According to r²SCAN+rVV10, Gd6 Ni1 Te2 [P6̄2m, hexagonal] has a Gd-5d N(EF) per eV per Gd atom of 0.73, a Gd-4f N(EF) per eV per Gd atom of 0.040, a Ni-3d N(EF) per eV per Ni atom of 0.40, a Te-5s N(EF) per eV per Te atom of 0.016 and a Te-5p N(EF) per eV per Te atom of 0.079. According to r²SCAN, Gd3 Hg1 In2 Mg3 [P6̄2m, hexagonal] has a Gd-5d N(EF) per eV per Gd atom of 0.61, a Gd-4f N(EF) per eV per Gd atom of 0.037, a Hg-5d N(EF) per eV per Hg atom of 0.008, an In-5s N(EF) per eV per In atom of 0.007 and an In-5p N(EF) per eV per In atom of 0.50. According to r²SCAN, Ag5 Ga2 Sr2 [P4/mmm, tetragonal] has a Sr-4d N(EF) per eV per Sr atom of 0.51, an Ag-4d N(EF) per eV per Ag atom of 0.046, a Ga-4s N(EF) per eV per Ga atom of 0.066 and a Ga-4p N(EF) per eV per Ga atom of 0.63. According to r²SCAN+U, F6 Fe1 Sr1 [R3̄m, rhombohedral] has a Sr-4d N(EF) per eV per Sr atom of 0.019, a Fe-3d N(EF) per eV per Fe atom of 0.77 and a F-2p N(EF) per eV per F atom of 0.29. According to r²SCAN, TiNbMoGa [P4mm] has a Ti-3d N(EF) per eV per Ti atom of 0.44, a Nb-4d N(EF) per eV per Nb atom of 0.55, a Mo-4d N(EF) per eV per Mo atom of 0.18, a Ga-4s N(EF) per eV per Ga atom of 0.007 and a Ga-4p N(EF) per eV per Ga atom of 0.15. According to r²SCAN, Au2 Pt1 Zn2 [Cmmm, orthorhombic] has a Pt-5d N(EF) per eV per Pt atom of 0.14, an Au-5d N(EF) per eV per Au atom of 0.051 and a Zn-3d N(EF) per eV per Zn atom of 0.006. At the r²SCAN level, Al1 Ba1 Mg1 Si2 [I4̄m2, tetragonal] shows a Ba-5d N(EF) per eV per Ba atom of 0.58, an Al-3p N(EF) per eV per Al atom of 0.29 and a Si-3p N(EF) per eV per Si atom of 0.29. At the r²SCAN level, CaCuGa5 [P4/mmm] shows a Ca-3d N(EF) per eV per Ca atom of 0.28, a Cu-3d N(EF) per eV per Cu atom of 0.14, a Ga-4s N(EF) per eV per Ga atom of 0.091 and a Ga-4p N(EF) per eV per Ga atom of 0.30.